DFT results

According to DFT (r2SCAN), Sn$_4$Cu$_2$TiZr [P4mm] has a B$_0$ of 100 GPa.
At the DFT (r2SCAN) level, FeW$_2$B$_2$ [P4/mbm] shows a calculated band-gap energy of 0.00 eV.
At the DFT (r2SCAN) level, Ir$_3$CoSr$_4$O$_{12}$ [P$\bar{1}$] shows a largest local moment of 2.75 μ_B, a magnetization of 0.38 T, an absolute spin polarisation at the Fermi level of 99 % and a magnetic energy difference ΔE = E$_{other}$ − E$_{FM}$ (lowest-energy other order) of 13 meV per magnetic atom.
According to DFT (r2SCAN), MgCuSbSe$_3$ [P2$_1$/m] has a plasma energy of 1.19 eV, an rms electron group velocity at E$_F$ of 2.49 ×10⁵ m/s, an electrical resistivity times electron MFP of 95.7 ×10⁻¹⁶ Ω m², a ħω_p,min of 0.67 eV, a plasma frequency along the direction where it is highest of 1.73 eV and a product of bulk resistivity and mean free path (ρ$_{0λ}$) along the optimal axis of 47.8 ×10⁻¹⁶ Ω m².
According to DFT (r2SCAN), ZrSe$_3$O$_9$ [Cc] has a rigidity modulus of 16.4 GPa, an E of 43.1 GPa, a lateral contraction ratio ν of 0.32, a calculated density of 3.80 g/cm3, a K of 37.3 GPa and an A^U of 2.7.
At the DFT (r2SCAN) level, AgGaSiS4 [I-4] shows an energy above the convex hull of 0.0 meV/atom, a cohesive energy of 3.86 eV/atom and a calculated density of 3.58 g/cm3.
At the r2SCAN shifted to the HSE06 gap+SOC level, BiY$_2$Rb$_3$Se$_6$ [C2/m] shows a long-wavelength refractive index of 2.47, a high-frequency relative permittivity of 6.12, a RI at 589 nm of 2.74, a birefringence in the long-wavelength limit of 0.179, a birefringence (λ = 589 nm) of 0.279 and a reciprocal dispersive power of 5.0.
According to DFT (r2SCAN), Ir$_3$Co [P6$_3$/mmc] has a principal EFG component V$_{zz}$ at the Co site of -0.57 ×10²¹ V/m², an asymmetry parameter of the electric field gradient at Co of 0.00, an absolute value of eQV_zz/h at the cobalt nucleus of 5.81 MHz and a highest Co NQR frequency of 1.24 MHz.
According to DFT (r2SCAN), ZrCaGeO$_5$ [P$\bar{1}$] (300 K) has a frequency below which phonons contribute 50% of κ$_L$ in 100 nm grains of 106 1/cm and a frequency below which phonons contribute 90% of κ$_L$ in 100 nm grains of 532 1/cm.
At the DFT (r2SCAN) level, Ag4AuZn3 [Pmm2] shows a DOS at E$_F$ of 0.25 per eV per atom.
According to HSE06+SOC, conduction electrons in antiperovskite SnSr$_3$O [Pm$\bar{3}$m] has a (PF/τ)_max (300 K, abs(S) ≥ 100 μV/K) of 2.9 ×10¹⁰ W/(m K² s) and a (PF/τ)_max (600 K, abs(S) ≥ 100 μV/K) of 9.7 ×10¹⁰ W/(m K² s).
At the r2SCAN+rVV10 level, the Mössbauer signal from 189Os nuclei in OsY$_4$Br$_4$ [C2/c] shows an Os isomer shift relative to a ¹⁸⁹Ir source of -1.47 mm/s.